First-principles data

Task: estimate the r2SCAN+rVV10 result for amorphous BC3 (3.028 g/cm3) (remark: a learned potential made the glass; the glass is under strong stress).
Answer: pressure 15.7 GPa

Task: estimate the r2SCAN+rVV10 result for amorphous C59H41 at 1.643 g/cm³ (remark: a learned potential made the glass).
Answer: pressure 2.9 GPa